Computed values

According to phonons at Γ and the response to a field (r2SCAN+rVV10), InGeTe3 (R-3, #148) (temperature: 600, bands: hse06, carriers: holes, doping: 19) has an ε_static as supplied to AMSET of 17.9 and an effective polar-mode energy E_po of 16 meV.
At the phonons at Γ and the response to a field (r2SCAN+rVV10) level, PbSb2Te4 (R-3m, #166) (temperature: 600, carriers: holes, doping: 19) shows an ε_static as supplied to AMSET of 156.2 and an effective polar-mode energy E_po of 17 meV.
According to phonons at Γ and the response to a field (r2SCAN+rVV10), Rb2Na2Sn2Sb2BrCl (P-3m1) has an ε_static as supplied to AMSET of 9.8 and an effective polar-mode energy E_po of 19 meV.
At the phonons at Γ and the response to a field (r2SCAN) level, Zn2HgTe3 (Cc, #9) shows an ε_static as supplied to AMSET of 13.9 and an effective polar-mode energy E_po of 16 meV.